{"formula": "glassy Te-Sb-P (30 at.% Sb and 8 at.% P, balance Te)", "xc": "r2SCAN+rVV10", "remark": "a learned potential made the glass", "density [g/cm^3]": 5.713, "modulus of elasticity [GPa]": 21.790, "average coordination number": 2.656, "average bond length [angstrom]": 2.834, "formation energy per atom (E_form) [eV per atom]": 0.046}
{"formula": "NaHg4SbSe3", "sg": "P-43m", "xc": "r2SCAN+rVV10", "density [g/cm^3]": 7.52, "energy above the convex hull of competing phases [meV atom⁻¹]": 157, "E_coh per atom [eV per atom]": 1.90, "D(EF) [per eV per atom]": 0.01}
{"formula": "glassy Hf-Lu-Ti-O (cation ratio Hf:Lu:Ti = 80:12:8)", "xc": "r2SCAN+rVV10", "remark": "a learned potential made the glass", "density [g/cm^3]": 9.24}
{"formula": "γ′-Fe3NiN", "xc": "r2SCAN", "density [g/cm^3]": 7.47, "energy above the convex hull of competing phases [meV atom⁻¹]": 57, "E_coh per atom [eV per atom]": 4.74, "D(EF) [per eV per atom]": 0.73}
{"formula": "amorphous As16P5Se79", "xc": "r2SCAN+rVV10", "remark": "a learned potential made the glass", "density [g/cm^3]": 4.225, "modulus of elasticity [GPa]": 13.264, "average coordination number": 2.206, "average bond length [angstrom]": 2.375, "formation energy per atom (E_form) [eV per atom]": 0.031}
{"formula": "K4Sr28Sn11Bi28", "sg": "P-4", "xc": "r2SCAN+rVV10", "density [g/cm^3]": 5.92, "energy above the convex hull of competing phases [meV atom⁻¹]": 77, "E_coh per atom [eV per atom]": 3.14}
{"formula": "glassy In-Al-W-O (cation ratio In:Al:W = 76:17:7)", "xc": "r2SCAN+rVV10", "remark": "a learned potential made the glass", "density [g/cm^3]": 6.364, "modulus of elasticity [GPa]": 106, "⟨CN_cation⟩": 5.40, "average bond length [angstrom]": 2.088, "formation energy per atom (E_form) [eV per atom]": -2.06}
{"formula": "glassy As-S-Se (40 at.% S and 17 at.% Se, balance As)", "xc": "r2SCAN+rVV10", "remark": "a learned potential made the glass", "density [g/cm^3]": 3.587, "modulus of elasticity [GPa]": 15.0, "average coordination number": 2.44, "average bond length [angstrom]": 2.337, "formation energy per atom (E_form) [eV per atom]": -0.0504}
{"formula": "LiAlW2Si3N8", "sg": "Pmma", "xc": "r2SCAN", "density [g/cm^3]": 6.31, "energy above the convex hull of competing phases [meV atom⁻¹]": 17, "E_coh per atom [eV per atom]": 6.05}
{"formula": "CoFeIn2GaO7", "sg": "P6_3mc", "xc": "r2SCAN+U", "density [g/cm^3]": 6.20, "energy above the convex hull of competing phases [meV atom⁻¹]": 20}
{"formula": "La3Mg", "sg": "P4/mmm", "xc": "r2SCAN", "density [g/cm^3]": 5.34, "energy above the convex hull of competing phases [meV atom⁻¹]": 26, "E_coh per atom [eV per atom]": 3.43}
{"formula": "γ-GaSe", "xc": "r2SCAN+rVV10", "density [g/cm^3]": 5.04, "energy above the convex hull of competing phases [meV atom⁻¹]": -90, "E_coh per atom [eV per atom]": 3.54, "experiment": "GaSe (hexagonal): density = 5.03 g/cm³ (300 K)"}
{"formula": "SrCu9In2", "sg": "P4/mbm", "xc": "r2SCAN", "density [g/cm^3]": 8.21, "energy above the convex hull of competing phases [meV atom⁻¹]": 64, "E_coh per atom [eV per atom]": 3.56, "D(EF) [per eV per atom]": 0.36}
{"formula": "Sc4Ge3", "sg": "I-43d", "xc": "r2SCAN", "density [g/cm^3]": 4.69, "energy above the convex hull of competing phases [meV atom⁻¹]": -3, "E_coh per atom [eV per atom]": 4.89, "D(EF) [per eV per atom]": 0.11}
{"formula": "La2CuAuIn2Ga4", "sg": "Pmm2", "case": "superlattice period 1 + 1", "xc": "r2SCAN", "density [g/cm^3]": 8.121, "avg. NN distance rNN [angstrom]": 2.672, "cell length a [angstrom]": 4.366, "unit-cell edge length b [angstrom]": 4.438, "cell parameter along the c axis [angstrom]": 11.05, "average distance between Cu and its 5 nearest neighbours [angstrom]": 2.518}
{"formula": "Co3WN5", "sg": "C222_1", "xc": "r2SCAN", "density [g/cm^3]": 6.76, "energy above the convex hull of competing phases [meV atom⁻¹]": 301, "E_coh per atom [eV per atom]": 4.98, "D(EF) [per eV per atom]": 0.45}
{"formula": "AlV2O4", "sg": "C2/m", "xc": "r2SCAN+U", "density [g/cm^3]": 4.53, "energy above the convex hull of competing phases [meV atom⁻¹]": -48, "D(EF) [per eV per atom]": 0.06}
{"formula": "Ca2CrO4", "sg": "Pna2_1", "xc": "r2SCAN+U", "density [g/cm^3]": 3.65, "energy above the convex hull of competing phases [meV atom⁻¹]": 28}
{"formula": "Heusler Ru2FeSi", "xc": "r2SCAN", "density [g/cm^3]": 9.39, "energy above the convex hull of competing phases [meV atom⁻¹]": -76, "E_coh per atom [eV per atom]": 5.93, "D(EF) [per eV per atom]": 0.52}
{"formula": "CaAl4As4Se", "sg": "R3m", "xc": "r2SCAN", "density [g/cm^3]": 3.530, "avg. NN distance rNN [angstrom]": 2.491, "cell length a [angstrom]": 4.067, "cell parameter along the c axis [angstrom]": 51.89, "mean distance d_avg of the 4 nearest atoms from the Ca site [angstrom]": 2.783}
{"formula": "rutile GeO2", "sg": "P4_2/mnm", "xc": "r2SCAN+rVV10", "density [g/cm^3]": 6.26, "E_coh per atom [eV per atom]": 5.16, "experiment": "density = 6.239 g/cm³ (tetragonal, 298 K), cohesive energy = 4.9919 eV per atom (tetragonal, 0 K)"}
{"formula": "Rh2SnTe", "sg": "P21/c", "xc": "r2SCAN+rVV10", "density [g/cm^3]": 10.08, "energy above the convex hull of competing phases [meV atom⁻¹]": 23, "E_coh per atom [eV per atom]": 4.86, "D(EF) [per eV per atom]": 0.40}
{"formula": "CuAl2Sn2P5", "sg": "I4/mmm", "xc": "r2SCAN+rVV10", "density [g/cm^3]": 4.75, "energy above the convex hull of competing phases [meV atom⁻¹]": 300, "E_coh per atom [eV per atom]": 3.69, "D(EF) [per eV per atom]": 0.33}
{"formula": "Al3NbO4(PO4)2", "sg": "C222_1", "xc": "r2SCAN", "density [g/cm^3]": 2.30, "energy above the convex hull of competing phases [meV atom⁻¹]": 51, "E_coh per atom [eV per atom]": 6.11}